CaMnO3 in Pnma | r²SCAN+U and HSE06 | highest infrared-active longitudinal optical mode frequency 785 1/cm
grossite CA2, at 300 K | DFT-r2SCAN | κ$_L$,a 6.0 W/mK | lattice contribution to the b-axis thermal conductivity 5.6 W/mK | κ$_L$ along c 8.3 W/mK
Ta$_2$Pd$_9$Au in P4/mmm, tetragonal | DFT-r2SCAN | Ta 5d orbital occupancy per atom 3.6 | tantalum 5d band centre (filled states only, Fermi level at zero) -3.74 eV | Pd 4d orbital occupancy per atom 9.2 | palladium 4d band centre (filled states only, Fermi level at zero) -3.44 eV | Au 5d orbital occupancy per atom 9.7 | gold 5d band centre (filled states only, Fermi level at zero) -3.98 eV
CsH$_2$ in C2/m, monoclinic | DFT-r2SCAN | m$_h$* (⊥ ab plane) 0.88 m_0 | m*$_h$,b 2.0 m_0 | hole effective mass along [100] 5.6 m_0
CuGa3As2Se2 in P-4m2, Se on As's site, in the growth that favours it most | r²SCAN with HSE06 band edges | midgap formation energy 0.42 eV
Tl$_4$Si$_5$O$_{12}$ in C2/c, monoclinic | DFT-r2SCAN | electron band mass 1.10 m_0
BiHgBr5 in C2/c, No. 15 | r²SCAN+rVV10 | enthalpy of formation -0.63 eV atom⁻¹
Ti$_5$S$_8$ in C2/m, monoclinic | DFT-r2SCAN | calculated band-gap energy 0.00 eV